Computed values

Calculations on tetragonal PuRhIrGe2 (space group No. 119) with DFT (r2SCAN) yield a mean Bader basin volume (Pu) of 20.7 Å³, a mean Bader basin volume (Rh) of 17.5 Å³, a mean Bader basin volume (Ir) of 20.4 Å³ and a mean Bader basin volume (Ge) of 15.5 Å³. With DFT (r2SCAN), we obtain for tetragonal MgNiBi (space group No. 129) a mean Bader basin volume (Mg) of 6.5 Å³, a mean Bader basin volume (Ni) of 17.2 Å³ and a mean Bader basin volume (Bi) of 35.3 Å³. Calculations on rhombohedral Mn3PS8 (space group No. 166) with r2SCAN+rVV10 yield a mean Bader basin volume (Mn) of 8.8 Å³, a mean Bader basin volume (P) of 10.2 Å³ and a mean Bader basin volume (S) of 22.9 Å³. Calculations on WRh5Pt6 (space group Immm) with DFT (r2SCAN) yield a mean Bader basin volume (W) of 12.2 Å³, a mean Bader basin volume (Rh) of 13.7 Å³ and a mean Bader basin volume (Pt) of 15.8 Å³. Calculations on hexagonal LaRh3Pt2 (space group No. 191) with DFT (r2SCAN) yield a mean Bader basin volume (La) of 19.7 Å³, a mean Bader basin volume (Rh) of 17.0 Å³ and a mean Bader basin volume (Pt) of 18.2 Å³. With DFT (r2SCAN), we obtain for monoclinic Pd5Ge (space group No. 12) a mean Bader basin volume (Pd) of 15.5 Å³ and a mean Bader basin volume (Ge) of 12.3 Å³. With DFT (r2SCAN), we obtain for rhombohedral LaMgCu4Al2 (space group No. 166) a mean Bader basin volume (La) of 23.8 Å³, a mean Bader basin volume (Mg) of 5.8 Å³, a mean Bader basin volume (Cu) of 21.2 Å³ and a mean Bader basin volume (Al) of 11.8 Å³. Calculations on triclinic CsRb2CrF6 (space group No. 2) with r2SCAN+U yield a mean Bader basin volume (Cs) of 34.5 Å³, a mean Bader basin volume (Rb) of 27.0 Å³, a mean Bader basin volume (Cr) of 7.5 Å³ and a mean Bader basin volume (F) of 16.3 Å³. Calculations on MnSn2O2Br2 (space group C2/m) with r2SCAN+U+rVV10 yield a mean Bader basin volume (Mn) of 11.0 Å³, a mean Bader basin volume (Sn) of 23.6 Å³, a mean Bader basin volume (O) of 13.5 Å³ and a mean Bader basin volume (Br) of 32.2 Å³. With DFT (r2SCAN), we obtain for hexagonal Zr5Pb3O (space group No. 193) a mean Bader basin volume (Zr) of 16.6 Å³, a mean Bader basin volume (Pb) of 29.8 Å³ and a mean Bader basin volume (O) of 12.0 Å³. With DFT (r2SCAN), we obtain for orthorhombic Mg8CuIn2 (space group No. 71) a mean Bader basin volume (Mg) of 9.0 Å³, a mean Bader basin volume (Cu) of 52.5 Å³ and a mean Bader basin volume (In) of 55.3 Å³. With r2SCAN+U+rVV10, we obtain for monoclinic Rb2TlMoCl6 (space group No. 11) a mean Bader basin volume (Rb) of 28.4 Å³, a mean Bader basin volume (Tl) of 31.3 Å³, a mean Bader basin volume (Mo) of 14.0 Å³ and a mean Bader basin volume (Cl) of 31.1 Å³.